Q: What does GGA-PBEsol give for tetragonal Mo4TaW5 [P4/mmm]?
A: The volume of the unit cell is 157.0 Å³ and the number of atoms in the cell is 10.

Q: What does GGA-PBE give for hexagonal CsPZn [P6_3/mmc]?
A: The unit-cell volume (6 atoms) is 174.3 Å³.

Task: estimate the HSE06 result for trigonal Be2Pb2SSe3 [P3m1].
Answer: cell volume V 199.8 Å³, number of atoms in the cell 8 and volume per atom 24.98 Å³

Task: estimate the GGA-PBEsol result for rhombohedral C3Zn2Zr5 [R-3m].
Answer: unit cell volume (hexagonal axes) 476.7 Å³, number of formula units Z 3 and volume per atom 15.89 Å³